DFT results

[DFT (r2SCAN)] V6CoAl (space group Pm-3): average partial charge on vanadium by Bader partitioning = 0.32 e, average partial charge on cobalt by Bader partitioning = -1.56 e, average partial charge on aluminum by Bader partitioning = -0.34 e
[DFT (r2SCAN)] K2SnP2O7 (space group P21/c): average partial charge on potassium by Bader partitioning = 0.88 e, average partial charge on tin by Bader partitioning = 1.47 e, average partial charge on phosphorus by Bader partitioning = 3.85 e, average partial charge on oxygen by Bader partitioning = -1.56 e
[DFT (r2SCAN)] Ni2Pd6Au3 (space group P-1): average partial charge on nickel by Bader partitioning = 0.46 e, average partial charge on palladium by Bader partitioning = -0.05 e, average partial charge on gold by Bader partitioning = -0.21 e
[r2SCAN+rVV10] Fr4O5At (space group I4): average partial charge on francium by Bader partitioning = 0.84 e, average partial charge on oxygen by Bader partitioning = -1.22 e, average partial charge on astatine by Bader partitioning = 2.74 e